r2SCAN+rVV10 gives ZnSnSb2 (zinc tin antimonide) (space group P3m1) a cell volume V of 112.9 Å³ and a number of atoms in the cell of 4. CHGNet 0.3.0 (machine-learned potential) predicts that NiAg (space group Cmmm) has a unit cell volume (4 atoms) of 58.58 Å³. PBE gives YCu (space group Pm-3m) a unit-cell volume (Z = 1) of 42.18 Å³ and a volume per atom of 21.09 Å³. PBEsol gives ordered Ga0.8Al0.2P0.6As0.4 (space group Cm) a unit cell volume of 422.9 Å³ and a number of atoms in the cell of 20. PBEsol gives MgTiO3 (space group R3m) a volume of the conventional unit cell (hexagonal axes) of 173.9 Å³ and a number of atoms in the cell of 15. SevenNet-l3i5 (machine-learned potential) gives CaCrIrGe2 (space group I-4m2) a unit cell volume (Z = 2) of 184.4 Å³. PBEsol predicts that GeTe3 (space group P4/mmm) has a unit cell volume of 115.6 Å³ and a number of formula units Z of 1. r2SCAN+U+rVV10 gives Cu2VO5 (space group P21/c) a unit-cell volume (32 atoms) of 400.0 Å³.